| crystal | symmetry | case | method | remark | result |
|---|---|---|---|---|---|
| orthorhombic PdSn | - | - | PBEsol | - | density of states within about 0.2 eV of the Fermi level 0.239 states/eV per atom |
| rhombohedral BaCa | #166 | - | HSE03 | - | density of states within about 0.2 eV of the Fermi level 1.250 states/eV per atom; mean Fermi velocity 2.756 10⁵ m/s |
| rhombohedral molybdenum triboride | #166 | - | r2SCAN+SOC | - | density of states within about 0.2 eV of the Fermi level 0.113 states/eV per atom |
| infinite-layer CaCuO2 | - | - | SOGGA | - | density of states within about 0.2 eV of the Fermi level 0.176 states/eV per atom; mean Fermi velocity 6.680 10⁵ m/s |
| Ba2RuZnO6 | Fm-3m | - | WC | not the ground state | density of states within about 0.2 eV of the Fermi level 0.511 states/eV per atom; spin polarisation near the Fermi level 90.71 %; largest spin moment on one atom 0.921 μB |
| rhombohedral Zr2GaC | #160 | - | BLYP | - | density of states within about 0.2 eV of the Fermi level 0.393 states/eV per atom; mean Fermi velocity 4.415 10⁵ m/s |
| α-calcium | - | -1.5% uniaxial strain along [111] | PBEsol | - | density of states within about 0.2 eV of the Fermi level 1.239 states/eV per atom; mean Fermi velocity 3.483 10⁵ m/s; Drude plasma energy (mean over directions) 3.934 eV; Drude plasma energy (in the basal plane) 4.026 eV; Drude plasma energy (along c) 3.744 eV; resistivity times mean free path, ρλ (mean over directions) 12.74 10⁻¹⁶ Ω m² |
| hexagonal ZrNiGe | #186 | (10-10) surface, 10.6 Å film | LDA | - | density of states within about 0.2 eV of the Fermi level 0.695 states/eV per atom |
| hexagonal scandium monosulfide | #187 | - | PBEsol | - | density of states within about 0.2 eV of the Fermi level 1.331 states/eV per atom; mean Fermi velocity 2.244 10⁵ m/s; Drude plasma energy (mean over directions) 3.932 eV; Drude plasma energy (in the basal plane) 4.113 eV; Drude plasma energy (along c) 3.543 eV; resistivity times mean free path, ρλ (mean over directions) 9.195 10⁻¹⁶ Ω m² |
| trigonal TaWN | #156 | (11-20) surface, 6.1 Å film | vdW-DF | - | density of states within about 0.2 eV of the Fermi level 0.496 states/eV per atom |
| orthorhombic Ca2Rh2Hg | #71 | on the lattice of Ca2Rh2Zn | PBEsol | - | density of states within about 0.2 eV of the Fermi level 0.549 states/eV per atom |
| cubic HfZr3N | #221 | - | r²SCAN | - | density of states within about 0.2 eV of the Fermi level 0.834 states/eV per atom; Drude plasma energy (mean over directions) 4.335 eV; resistivity times mean free path, ρλ (mean over directions) 10.63 10⁻¹⁶ Ω m² |